Calculated properties

EuLiO2 [No. 62] by r2SCAN → root-mean-square displacement of oxygen atoms along a at 298 K 0.096 Å, rms vibrational amplitude of O in the b direction at 298 K 0.091 Å, rms vibrational amplitude of oxygen in the c direction at 298 K 0.087 Å
FSSr [No. 64] by r2SCAN → Fröhlich α (holes) 3.43, hole-polaron binding energy E_b 129 meV, average energy of the polar longitudinal-optic modes 35 meV
TiAl [Pnma] by r2SCAN → titanium 3d occupation number per atom 3.0, DOS-weighted average of E − E_F over occupied Ti 3d states -1.37 eV, aluminum 3p occupation number per atom 2.4, DOS-weighted average of E − E_F over occupied Al 3p states -2.93 eV
Ba4O7SSn2 [No. 12] by PBEsol → formation energy -2.22 eV per atom
CoGa3Lu2 [No. 164] by r2SCAN → average Bader charge of Lu 1.53 e, average Bader charge of Co -0.77 e, average Bader charge of Ga -0.76 e
Eu3TiO6 [Cmc21] by r2SCAN → magnetic moment 1.90 μ_B/atom
Si3Y2 [No. 44] by HSE06 → formation energy -0.68 eV per atom
phosphorene monolayer on a Ru (0001) electrode by r²SCAN+rVV10 (remark: the sheet didn't stay whole) → unrelaxed work of separation W_sep 3.657 J/m2, interlayer distance 1.982 Å, contact work function 5.145 eV, change in E_vac after adding the 2D layer -0.664 eV
Ti2VSbN [Cmcm] by r2SCAN → first-neighbor distance r(V–N) 2.02 Å, first-neighbor distance r(Ti–N) 2.09 Å, first-neighbor distance r(V–Sb) 2.80 Å
Mo3NbTa4 [No. 47] by r2SCAN → K_0 224 GPa
AgCd2GaS4 [No. 121], vacant S site (VS), growth conditions giving the lowest defect formation energy by r²SCAN with HSE06 band edges → defect formation energy of the +2 charge state for E_F at the valence band edge 0.09 eV, defect formation energy of the 0 charge state for E_F at the valence band edge 1.95 eV, defect formation energy of the -1 charge state for E_F at the valence band edge 4.05 eV, defect formation energy of the -2 charge state for E_F at the valence band edge 6.55 eV
Ti4IrAg [P4/mmm] by HISS → average DOS within approximately ±0.2 eV of the Fermi level 0.280 states/eV per atom